## Al3BiIn3P5 [No. 156]
GGA-PBEsol results
unit cell volume (12 atoms): 291.8 Å³

## chalcopyrite MgSiAs2 [I-42d]
r²SCAN results
unit cell volume (Z = 4): 373.9 Å³
volume per atom: 23.37 Å³

## Cs2LiBiBr6 [P4/mmm]
revPBE+D3(BJ) results
unit cell volume (10 atoms): 364.5 Å³
volume per atom: 36.45 Å³

## AuB4Ba2Ir2Rh [No. 21]
PET-OMat-S (machine-learned potential) results
unit cell volume: 363.6 Å³
number of atoms in the cell: 20
volume per atom: 18.18 Å³

## Mg2Sb2Sr [No. 164]
GGA-PBE results
unit cell volume: 155.2 Å³
number of atoms in the cell: 5
volume per atom: 31.03 Å³

## Co3SiSn3 [No. 8]
PET-OMAD-S (machine-learned potential) results
unit cell volume: 226.3 Å³
number of formula units Z: 2

## TlGaTe2 [I4/mcm]
r2SCAN+rVV10 results
unit cell volume: 489.9 Å³
number of atoms in the cell: 16

## Al2As6Ga3In3P2 [No. 5]
PET-OMat-S (machine-learned potential) results
unit cell volume: 798.8 Å³
number of formula units Z: 2

## Ni2NbAl [Fm-3m]
r²SCAN results
unit cell volume: 210.9 Å³
number of atoms in the cell: 16
volume per atom: 13.18 Å³

## KLaNbO5Rb [No. 129]
r²SCAN results
unit cell volume (Z = 2): 313.6 Å³

## Co5I2Se4 [No. 115]
r2SCAN+rVV10 results
unit cell volume: 266.4 Å³
number of formula units Z: 1
volume per atom: 24.22 Å³

## Ag3Br2F [No. 164]
SevenNet-0 (machine-learned potential) results
unit cell volume (6 atoms): 128.3 Å³

## LiMn4CrO6 [C2]
r2SCAN+U results
unit cell volume (Z = 2): 245.3 Å³
volume per atom: 10.22 Å³

## Ag2BaGa2Sr [No. 164]
SCAN+rVV10 results
unit cell volume: 160.6 Å³
number of formula units Z: 1

## TmPt2Sn [P63/mmc]
r²SCAN results
unit cell volume: 157.2 Å³
number of atoms in the cell: 8

## Cd5BeS3Se3 [P3m1]
r²SCAN results
unit cell volume (12 atoms): 301.6 Å³